Calculated properties

* ordered Ge0.75Sn0.25Se0.25Te0.75 (R3m): r2SCAN-L hole conductivity effective mass (directional harmonic mean) 0.218 mₑ
* C5H13N3O3 (P-1), -1% equibiaxial strain in (001): r2SCAN+D3(BJ) (remark: doubtful) hole conductivity effective mass (directional harmonic mean) 8.356 mₑ
* C4H6N2O4 (P-1): r2SCAN+D3(BJ)-ATM (remark: doubtful) hole conductivity effective mass (directional harmonic mean) 3.405 mₑ
* ordered YGa0.5Al0.5N2 (C2/m), uniaxially strained by +0.5% along [010]: TASK hole conductivity effective mass (directional harmonic mean) 0.601 mₑ